Simulation summary

Calculations on cubic Laves phase HfCr2 with PBE yield a G-modulus of 69.5 GPa and a Young's modulus of elasticity of 186 GPa.

Calculations on tetragonal TiPO4 [#141] with r2SCAN yield a G-modulus of 87 GPa and a Young's modulus of elasticity of 222 GPa.

Calculations on rhombohedral KPF6 [#148] with r²SCAN+rVV10 yield a G-modulus of 14 GPa and a Young's modulus of elasticity of 37 GPa.

With r²SCAN+U, we obtain for tetragonal CrTiSbO6 [#102] a G-modulus of 115 GPa and a Young's modulus of elasticity of 294 GPa.

Calculations on B2 YCd [Pm-3m] with r2SCAN yield a G-modulus of 31.3 GPa and a Young's modulus of elasticity of 80 GPa.

With r²SCAN+rVV10, we obtain for monoclinic TlMgScS3 [#10] a G-modulus of 36.9 GPa and a Young's modulus of elasticity of 92.7 GPa.

Calculations on Pt2ZnAl [P4/mmm] with r2SCAN yield a G-modulus of 76 GPa and a Young's modulus of elasticity of 203 GPa.

Calculations on tetragonal Cs2TaTlPo4 [#121] with r²SCAN+rVV10 yield a G-modulus of 5 GPa and a Young's modulus of elasticity of 14 GPa.

With r2SCAN, we obtain for NbPdP8 [P-1] a G-modulus of 34 GPa and a Young's modulus of elasticity of 86 GPa.

Calculations on monoclinic AgP2 [#14] with r²SCAN+rVV10 yield a G-modulus of 30 GPa and a Young's modulus of elasticity of 79 GPa.

With r2SCAN, we obtain for orthorhombic HoNiC2 [#38] a G-modulus of 108.3 GPa and a Young's modulus of elasticity of 269 GPa.

With r2SCAN, we obtain for CsMnAu5Zn2 [P1] a G-modulus of 19 GPa and a Young's modulus of elasticity of 51 GPa.

With PBE, we obtain for V3Cr2C4 [Cmcm] a G-modulus of 153 GPa and a Young's modulus of elasticity of 388 GPa.

Calculations on tetragonal MgAu6Sb [#123] with r²SCAN+rVV10 yield a G-modulus of 17 GPa.

With r²SCAN+rVV10, we obtain for tetragonal Ba2CuTa3O10 [#123] a G-modulus of 28 GPa and a Young's modulus of elasticity of 78 GPa.

With r2SCAN, we obtain for marcasite LiO2 [Pnnm] a G-modulus of 38 GPa and a Young's modulus of elasticity of 92 GPa.

With r²SCAN+rVV10, we obtain for tetragonal Zr2O3Te [#129] a G-modulus of 54 GPa and a Young's modulus of elasticity of 134 GPa.

With r2SCAN, we obtain for Cs2LiLuI6 [Fm-3m] a G-modulus of 8 GPa and a Young's modulus of elasticity of 21 GPa.

Calculations on cubic Na2ZnBeF6 [#225] with r²SCAN+U yield a G-modulus of 35.4 GPa and a Young's modulus of elasticity of 95 GPa.

Calculations on orthorhombic Ce4AuN4Br3 [#38] with r2SCAN yield a G-modulus of 28 GPa and a Young's modulus of elasticity of 70 GPa.

Calculations on trigonal SrLa4Ti4O15 [#158] with r2SCAN yield a G-modulus of 79 GPa and a Young's modulus of elasticity of 204 GPa.

With r²SCAN+U, we obtain for rhombohedral Bi2CoAlO6 [#146] a G-modulus of 83 GPa and a Young's modulus of elasticity of 210 GPa.

With r2SCAN, we obtain for tetragonal ThCo2B2 [#139] a G-modulus of 112 GPa and a Young's modulus of elasticity of 277 GPa.

Calculations on rhombohedral GdMgN2 [#166] with PBE yield a G-modulus of 66 GPa and a Young's modulus of elasticity of 168 GPa.